Calculated properties

Calculations on CaPd6Cu6 (Immm) with DFT-r2SCAN yield a Ca 3d partial density of states at the Fermi level per eV per Ca atom of 0.17, a Pd 4d partial density of states at the Fermi level per eV per Pd atom of 0.24 and a Cu 3d partial density of states at the Fermi level per eV per Cu atom of 0.085.
Calculations on SnNi2La2 (C2/c, No. 15) with DFT-r2SCAN yield a La 5d partial density of states at the Fermi level per eV per La atom of 0.62, a La 4f partial density of states at the Fermi level per eV per La atom of 0.071, a Ni 3d partial density of states at the Fermi level per eV per Ni atom of 0.45, a Sn 5s partial density of states at the Fermi level per eV per Sn atom of 0.033 and a Sn 5p partial density of states at the Fermi level per eV per Sn atom of 0.34.
With DFT-r2SCAN, we obtain for CrMnRh4Al2 (P4/mmm) a Cr 3d partial density of states at the Fermi level per eV per Cr atom of 0.67, a Mn 3d partial density of states at the Fermi level per eV per Mn atom of 0.12, a Rh 4d partial density of states at the Fermi level per eV per Rh atom of 0.42 and an Al 3p partial density of states at the Fermi level per eV per Al atom of 0.081.
Calculations on Be17Nb2 (R-3m, No. 166) with DFT-r2SCAN yield a Nb 4d partial density of states at the Fermi level per eV per Nb atom of 0.99.
Calculations on AgGaSn (Imm2) with DFT-r2SCAN yield an Ag 4d partial density of states at the Fermi level per eV per Ag atom of 0.058, a Ga 4s partial density of states at the Fermi level per eV per Ga atom of 0.065, a Ga 4p partial density of states at the Fermi level per eV per Ga atom of 0.24, a Sn 5s partial density of states at the Fermi level per eV per Sn atom of 0.055 and a Sn 5p partial density of states at the Fermi level per eV per Sn atom of 0.34.
With DFT-r2SCAN, we obtain for Cu2AgSiS4 (I-42m, No. 121) an Ag 4d partial density of states at the Fermi level per eV per Ag atom of 0.43, a Cu 3d partial density of states at the Fermi level per eV per Cu atom of 1.04, a Si 3p partial density of states at the Fermi level per eV per Si atom of 0.049 and a S 3p partial density of states at the Fermi level per eV per S atom of 0.79.
Calculations on SnCdSbAs (R3m, No. 160) with r²SCAN+rVV10 yield a Cd 4d partial density of states at the Fermi level per eV per Cd atom of 0.003, a Sn 5s partial density of states at the Fermi level per eV per Sn atom of 0.002, a Sn 5p partial density of states at the Fermi level per eV per Sn atom of 0.001, a Sb 5s partial density of states at the Fermi level per eV per Sb atom of 0.001, a Sb 5p partial density of states at the Fermi level per eV per Sb atom of 0.015 and an As 4s partial density of states at the Fermi level per eV per As atom of 0.00.
Calculations on Al4PtIrSr2 (Amm2, No. 38) with DFT-r2SCAN yield a Sr 4d partial density of states at the Fermi level per eV per Sr atom of 0.46, an Ir 5d partial density of states at the Fermi level per eV per Ir atom of 0.40, a Pt 5d partial density of states at the Fermi level per eV per Pt atom of 0.17 and an Al 3p partial density of states at the Fermi level per eV per Al atom of 0.42.
Calculations on Mg17La2 (P6_3/mmc, No. 194) with DFT-r2SCAN yield a La 5d partial density of states at the Fermi level per eV per La atom of 1.39 and a La 4f partial density of states at the Fermi level per eV per La atom of 0.097.
Calculations on Pt5La7 (C2/m, No. 12) with DFT-r2SCAN yield a La 5d partial density of states at the Fermi level per eV per La atom of 0.87, a La 4f partial density of states at the Fermi level per eV per La atom of 0.099 and a Pt 5d partial density of states at the Fermi level per eV per Pt atom of 0.078.
With DFT-r2SCAN, we obtain for Ta15Ba2O32 (R-3, No. 148) a Ba 5d partial density of states at the Fermi level per eV per Ba atom of 0.023, a Ta 5d partial density of states at the Fermi level per eV per Ta atom of 0.54 and an O 2p partial density of states at the Fermi level per eV per O atom of 0.049.
Calculations on Ir2Y3Si4 (C2/m, No. 12) with DFT-r2SCAN yield an Y 4d partial density of states at the Fermi level per eV per Y atom of 0.75, an Ir 5d partial density of states at the Fermi level per eV per Ir atom of 0.43 and a Si 3p partial density of states at the Fermi level per eV per Si atom of 0.31.